First-principles data

| Crystal | Symmetry | Functional | Contrast of the mask's dense lines [%] | Mask's difference in best focus between two pitches [nm] |
|---|---|---|---|---|
| Zr₃Zn₃O | Fd-3m | Meep, on r2SCAN | 92.0 | 11.2 |
| Tb₆RhCd₅ | Immm | Meep, on r2SCAN | 93.7 | 11.3 |
| Fe₁₃Co₂ | C2/m | Meep, on r2SCAN | 94.3 | 16.1 |
| Hf2AsTe2 | R-3m | Meep, on r2SCAN+rVV10 | 96.3 | 5.9 |